We ran r2SCAN+rVV10 on tetragonal C₂H₁₀Cl₂N₂Pt in P4/mnc and found that its mean electron mass is 2.30 electron masses.
We ran HSE06 on a sulfur-on-fluorine substitution in trigonal lithium hexafluorohafnate (Li₂HfF₆) in P3̄1m (remark: further charges may be stable) and found that its transition level above valence band (+3/+2) is 3.14 eV, its transition level below conduction band (+3/+2) is 6.76 eV, its transition level above valence band (+2/+1) is 3.16 eV, its transition level below conduction band (+2/+1) is 6.74 eV, its transition level above valence band (+1/0) is 4.35 eV and its transition level below conduction band (+1/0) is 5.55 eV.
We ran r2SCAN on orthorhombic RhPdP in Pnma and found that its elastic constant (C11) is 208 GPa, its elastic constant (C12) is 138 GPa, its elastic constant (C13) is 182 GPa, its elastic constant (C22) is 239 GPa, its elastic constant (C23) is 177 GPa and its elastic constant (C33) is 352 GPa.
When monoclinic K₂TiO₂Se in C2/c is calculated with r2SCAN, the quadrupole coupling size (Ti) is 36.1 MHz, the highest NQR line (Ti) is 7.33 MHz, the field gradient Vzz (O) is 0.93 ×10²¹ V/m², the field gradient's asymmetry (O) is 0.56, the quadrupole coupling size (O) is 0.576 MHz and the highest NQR line (O) is 0.164 MHz.
We ran r2SCAN on orthorhombic MnIr₆Al₅ in Cmmm and found that its elastic constant (C11) is 430 GPa, its elastic constant (C12) is 138 GPa, its elastic constant (C13) is 170 GPa, its elastic constant (C22) is 432 GPa, its elastic constant (C23) is 167 GPa and its elastic constant (C33) is 399 GPa.
When holes in Ba5Sb2OSe in P4/mmm is calculated with r2SCAN + spin-orbit coupling (remark: The undoped crystal's own electrons and holes change the coefficient by 10 μV/K or more up to 10¹⁸ per cm³ at 900 K, and the second set's often at heavier doping and lower temperature too. Those values hang on the gap, and on giving electrons and holes the same relaxation time. r2SCAN usually makes a gap too narrow), the Seebeck coefficient at 600 K (doping 1e+18 per cm³) is 469 μV/K, the Seebeck coefficient at 600 K (doping 1e+19 per cm³) is 274 μV/K, the Seebeck coefficient at 600 K (doping 1e+20 per cm³) is 103 μV/K and the Seebeck coefficient at 600 K (doping 1e+21 per cm³) is 52 μV/K.
When tetragonal YCo₂Sb₂ in I4/mmm is calculated with r2SCAN, the states at Fermi level with spin-orbit coupling is 0.37 per eV per atom.
We ran r2SCAN shifted to the HSE06 gap on monoclinic CuInZrS₃ in P2₁/m and found that its calculated onset above band gap is 0.38 eV, its onset of direct absorption at 10 per μm is 2.26 eV, its direct absorption at 589 nm is 4.8 per μm and its efficiency of an ideal solar cell 0.5 μm thick by direct absorption is 24.3 %.
We ran HSE06 on monoclinic ordered ZnGeAs₀.₅P₁.₅(1 1 1̄) in C2 (ZnGeP₂-terminated, with ZnGeAsP beneath, from the bulk band edges) and found that its surface electron affinity is 3.83 eV.
When triclinic Hf₂ON₂ in P1 is calculated with r2SCAN, the mean electron mass is 0.68 electron masses.
We ran PBEsol on monoclinic KTl₃F₄ in Pm and found that its static permittivity is 23.4.
When free holes in tetragonal CuIn₃P₂S₂ in P4̄m2 is calculated with HSE06 + spin-orbit coupling, the highest power factor over relaxation time (300 K) is 16 ×10¹⁰ W/(m K² s), the highest power factor over relaxation time (600 K) is 28 ×10¹⁰ W/(m K² s) and the highest power factor over relaxation time (900 K) is 39 ×10¹⁰ W/(m K² s).
When CuPt-ordered In₀.₅Ga₀.₅P is calculated with HSE06 + spin-orbit coupling, the undoped conductivity over relaxation time (a, 900 K) is 0.00063 ×10¹⁸ per Ω m s and the undoped conductivity over relaxation time (c, 900 K) is 0.00029 ×10¹⁸ per Ω m s.
When rhombohedral Ta₉C₂N₇ in R3̄m is calculated with r2SCAN, the density is 14.90 g/cm³, the energy above competing phases is 44 meV/atom, the cohesive energy is 7.85 eV/atom and the states at Fermi level is 0.07 per eV per atom.
We ran r2SCAN+U on rhombohedral La₂CoPtO₆ in R3̄ and found that its volume is 12.5 Å³ per atom.
We ran HSE06 on monoclinic KSbB₂O₆ in Cc and found that its calculated least direct gap is 5.30 eV, its calculated band gap with spin-orbit coupling is 4.99 eV, its density is 3.69 g/cm³ and its energy above competing phases is -1 meV/atom.
We ran r2SCAN with HSE06's shift on amorphous La₀.₇₂Ti₀.₁₉Y₀.₀₉Ox (remark: a learned potential made the glass) and found that its calculated Tauc gap is 4.71 eV and its refractive index at 633 nm is 2.104.
When amorphous SiH (atomic ratio Si:H = 91:9, mass density 2.364 g cm⁻³) is calculated with r2SCAN+rVV10 (remark: a learned potential made the glass), the Cahill-Pohl minimum thermal conductivity at 300 K is 1.1 W/(m K), the Cahill-Pohl minimum thermal conductivity at high temperature is 1.3 W/(m K), the longitudinal speed of sound is 7.71 km/s and the transverse speed of sound is 4.32 km/s.
When hexagonal ordered Hf₀.₅Zr₀.₅B₂ in P6/mmm is calculated with PBEsol, the energy of formation is -1.08 eV per atom.
When beta-molybdenum diboride(011̄5) is calculated with r2SCAN, the work function is 4.42 eV.
We ran r2SCAN on triclinic PdSi₃P₂ in P1 (remark: without LO-TO splitting) and found that its top optical phonon is 497 cm⁻¹.
We ran r2SCAN on hexagonal ordered BaZnGe₀.₅Sn₀.₅ in P6̄m2 (remark: doubtful) and found that its Drude plasma energy (along c) is 0.997 eV.
When a film of TiC(100) on ScAlN₂(100) [wurtzite (11-20)] is calculated with r2SCAN+rVV10 with HSE06 band edges (remark: this method failed a lab check: a barrier's change between two metals on one substrate), the electron barrier is 2.06 eV and the hole barrier is 2.15 eV.
When SrAl4 in I4/mmm is calculated with r2SCAN, the volume is 22.2 Å³ per atom.
We ran r2SCAN on tetragonal Ti₂Pd₉Cu in P4/mmm and found that its quadrupole coupling size (Cu) is 4.49 MHz and its highest NQR line (Cu) is 2.25 MHz.
When cubic PuNi₄Cd in F4̄3m is calculated with r2SCAN, the interband ε2 (3 eV) is 12 and the interband ε2 (5 eV) is 8.4.
When monoclinic Rb₂NdTbS₄ in P2/m is calculated with r2SCAN+rVV10, the nearest neighbours (Tb–S) is 2.78 Å, the nearest neighbours (Nd–S) is 2.84 Å and the nearest neighbours (Rb–S) is 3.29 Å.
We ran r2SCAN on rhombohedral SrZn(SO₄)₂ in R3̄ and found that its vibrational free energy (50 K) is 89 meV/atom, its vibrational free energy (100 K) is 87 meV/atom, its vibrational free energy (200 K) is 77 meV/atom, its vibrational free energy (298 K) is 61 meV/atom, its vibrational free energy (600 K) is -21 meV/atom and its vibrational free energy (1000 K) is -181 meV/atom.
We ran r2SCAN+rVV10 on a Cu₃TaS₄(110)/AlAs(110) stack and found that its shortest distance across is 2.31 Å.
We ran mTASK on a neutral sulfur vacancy defect (site 3 of 4) in trigonal TiSnS₂Se₂ in P3m1 (supercell size: 48 atoms) and found that its calculated gap between filled and empty levels is 0.000 eV.
When trigonal GaAl₃N₃P in P3m1 is calculated with rVV10, the energy of formation is -0.90 eV per atom.
When orthorhombic HfPtGe in Pnma is calculated with vdW-DF-cx, the density is 14.91 g/cm³, the energy above competing phases is 14 meV/atom and the states at Fermi level is 0.07 per eV per atom.